DFT-r2SCAN gives tin-119 Mössbauer spectra of SnRh₂Y₂ (space group C2/c, monoclinic) an isomer shift against CaSnO3 or SnO2 (Sn) of 1.62 mm/s, a quadrupole splitting (Sn) of 0.64 mm/s, a field gradient Vzz (Sn) of -7.51 ×10²¹ V/m² and a field gradient's asymmetry (Sn) of 0.38.
r²SCAN+rVV10 predicts that tin-119 Mössbauer spectra of SnBaK₂Te₄ (space group I-42m, tetragonal) has an isomer shift against CaSnO3 or SnO2 (Sn) of 1.79 mm/s, a quadrupole splitting (Sn) of -0.03 mm/s, a field gradient Vzz (Sn) of 0.41 ×10²¹ V/m² and a field gradient's asymmetry (Sn) of 0.00.